Simulation summary

| formula | symmetry | functional | result |
|---|---|---|---|
| In4Fe | Im-3m | PBEsol+DMFT | electronic specific heat coefficient Cel/T 30.795 mJ/(mol K²) |
| GaY3N2 | P63/mmc | DFT (r2SCAN) | convex hull distance ΔE_hull 117 meV per atom; cohesion energy 5.57 eV atom⁻¹; DOS at EF 0.33 per eV per atom; γ_band 4.62 mJ/(mol K²); mass density 5.59 g cm⁻³ |